BiAsO4 (C2/c); r2SCAN; density ρ: 8.48 g/cm3; energy relative to the most stable decomposition products: 143 meV atom⁻¹; atomization energy per atom: 4.04 eV per atom; vs measured: BiAsO4 (rooseveltite, monazite type, P21/c): density 7.21 g/cm³ (from X-ray cell)
In2GaF8 (C2/m); r2SCAN; number of 5s electrons per indium atom in filled states: 0.7; occupied In 5s band centre relative to E_F: -6.22 eV; number of 5p electrons per indium atom in filled states: 0.6; occupied In 5p band centre relative to E_F: -7.99 eV; number of 4s electrons per gallium atom in filled states: 0.5; occupied Ga 4s band centre relative to E_F: -10.42 eV
PbSiGe2 (C2/m), fixed SnSiGe2 cell; r2SCAN; lowest optical phonon frequency at Γ (imaginary shown as negative): 29.67 cm^-1
Co2Au2Se5 (Pm); r2SCAN+rVV10 (remark: the magnetic order is undecided); net magnetization: 0.21 Bohr magnetons per atom